Calculated properties

| Crystal | Space group | Theory | Remark | Result |
|---|---|---|---|---|
| MnPdRuO₆ | C2/c, monoclinic | r²SCAN+U | - | magnetic moment 1.00 μB per formula unit |
| RbBeB₃N₄ | Pmm2, orthorhombic | r²SCAN | - | net moment 0.00 μB/formula unit |
| La13Gd3O24 | P1 | r²SCAN | - | magnetic moment per formula unit 7.00 μB |
| NaCaVF₆ | P-31c, trigonal | PBE+U | another spin order may be lower | total spin moment per formula unit 2.00 μB |
| MnAu₃In | P2₁/m, monoclinic | HISS | other calculations of this phase find no net moment | magnetic moment 4.55 μB/formula unit |
| Ta₄TiNbFe₂ | P4/mmm, tetragonal | r²SCAN+SOC | another spin order may be lower | total magnetization 1.0 μB per formula unit |
| NbNi3 | Pm-3m | GGA-PBE | another spin order may be lower | total magnetic moment 0.66 μB/formula unit |
| C14 ZrFe₂ | P6₃/mmc, hexagonal | r²SCAN | - | total spin moment per formula unit 3.65 μB |